Computed values

TiMo$_5$Ge$_2$ (titanium molybdenum germanide) (P$\bar{4}$m2) was studied in DFT (r2SCAN), where its volume of the unit cell equals 120.2 Å³ and its number of formula units Z equals 1.
6H-BaFeO$_3$ (P6$_3$/mmc) was studied in r2SCAN+rVV10, where its volume of the unit cell (Z = 6) equals 369.9 Å³ and its volume per atom equals 12.33 Å³.
Within PET-MAD-S 1.6 (machine-learned potential), AgAlSTe (I212121) is found to have a volume of the unit cell of 409.7 Å³ and a number of formula units Z of 4.
Cs$_3$Nb$_2$AsSe$_{11}$ (Cc) was studied in r2SCAN0, where its volume of the unit cell (Z = 4) equals 2230 Å³ and its volume per atom equals 32.80 Å³.
BaCd$_3$O$_4$ (barium cadmium oxide) (Cmmm) was studied in DFT (r2SCAN), where its volume of the unit cell equals 288.1 Å³ and its number of atoms in the cell equals 16.
Within DFT (PBEsol), Mg$_2$Pd$_2$H (magnesium palladium hydride) (Cmce) is found to have a volume of the unit cell of 264.0 Å³ and a number of atoms in the cell of 20.
Within PBE+U, Mg$_2$NiRhO$_5$ (magnesium nickel rhodium oxide) (Cc) is found to have a volume of the unit cell of 398.9 Å³, a number of atoms in the cell of 36 and a volume per atom of 11.08 Å³.
Within SG4, Rb$_3$AuI$_2$ (rubidium gold iodide) (Immm) is found to have a volume of the unit cell (Z = 2) of 571.9 Å³.
the Ta-Sn compound TaSn$_2$ (I4/mcm) was studied in hybrid DFT (HSE06), where its volume of the unit cell equals 265.6 Å³ and its number of atoms in the cell equals 12.
L12 Zr$_3$Al was studied in EAM (force field), where its volume of the unit cell (4 atoms) equals 89.52 Å³.
the Au-Ag-Zn compound Au$_2$Ag$_3$Zn$_6$ (C2/m) was studied in PET-OMat-S (machine-learned potential), where its volume of the unit cell (Z = 2) equals 378.0 Å³ and its volume per atom equals 17.18 Å³.
Within DFT (PBEsol), ordered Sc$_{0.25}$Al$_{0.75}$N (Pm$\bar{3}$m) is found to have a volume of the unit cell of 73.29 Å³ and a number of atoms in the cell of 8.
Within DFT (r2SCAN), F3 O3 Os1 Rb1 (R3, No. 146) is found to have a volume of the unit cell (hexagonal axes) of 407.8 Å³ and a number of atoms in the cell of 24.
SnZnO$_2$ (tin zinc oxide) (P4mm) was studied in rVV10, where its volume of the unit cell (Z = 1) equals 69.54 Å³.
Sc$_4$PbGe$_3$ (scandium lead germanide) (Cm) was studied in DFT (PBEsol), where its volume of the unit cell (Z = 2) equals 321.5 Å³ and its volume per atom equals 20.10 Å³.
Within MEAM (force field), the Pt-Cu compound PtCu$_3$ (P4/nmm) is found to have a volume of the unit cell of 101.9 Å³ and a number of formula units Z of 2.
Within PET-OMat-S (machine-learned potential), the Pt-Co-Al compound PtCo$_5$Al$_2$ (R$\bar{3}$m) is found to have a volume of the unit cell (hexagonal axes, 24 atoms) of 290.6 Å³.
Within DFT (r2SCAN), Ba$_2$ThO$_4$ (barium thorium oxide) (Pbam) is found to have a volume of the unit cell (Z = 2) of 270.3 Å³.
Rh$_5$SnP (rhodium tin phosphide) (P4/mmm) was studied in DFT (r2SCAN), where its volume of the unit cell equals 102.5 Å³ and its number of atoms in the cell equals 7.
Pb$_3$SiO (Pm$\bar{3}$m) was studied in DFT (PBEsol), where its volume of the unit cell (5 atoms) equals 117.8 Å³.
Within DFT (r2SCAN), YbCoIn5 (P4/mmm) is found to have a volume of the unit cell of 153.4 Å³, a number of atoms in the cell of 7 and a volume per atom of 21.91 Å³.
ordered Hf$_{0.5}$Ti$_{0.5}$O$_2$ (I4$_1$/amd) was studied in DFT (PBEsol), where its volume of the unit cell (24 atoms) equals 287.3 Å³.
Within PET-OMAD-S (machine-learned potential), TeO$_2$ (Fdd2) is found to have a volume of the unit cell (24 atoms) of 370.5 Å³.
Within hybrid DFT (HSE06), TaC (P-62m) is found to have a volume of the unit cell of 72.08 Å³ and a number of atoms in the cell of 6.